DFT results

| crystal | symmetry | method | result |
|---|---|---|---|
| TaN2 | C2/m | DFT-r2SCAN | volume of the conventional unit cell (144 atoms) 2140 Å³ |
| RaTa₂O₆ | Pbam | DFT-r2SCAN | volume of the conventional unit cell 255.8 Å³; number of formula units Z 2; volume per atom 14.21 Å³ |
| L21 NbCo₂Al | - | r²SCAN+rVV10 | volume of the conventional unit cell 207.6 Å³; number of formula units Z 4 |
| Ga27AsN26 | F-43m | DFT-r2SCAN | volume of the conventional unit cell (Z = 4) 2540 Å³ |
| Pd₆CuTe | C2/m | DFT-r2SCAN | volume of the conventional unit cell (Z = 2) 245.8 Å³ |
| La2PoTe3 | P-4m2 | r²SCAN+rVV10 | volume of the conventional unit cell 195.9 Å³; number of formula units Z 1 |
| BeCdO₂ | Pmc2₁ | SevenNet-l3i5 (machine-learned potential) | volume of the conventional unit cell (Z = 2) 87.84 Å³; volume per atom 10.98 Å³ |
| Pd₃Ni₅ | P4/mmm | PET-OMat-S (machine-learned potential) | volume of the conventional unit cell (8 atoms) 100.7 Å³; volume per atom 12.59 Å³ |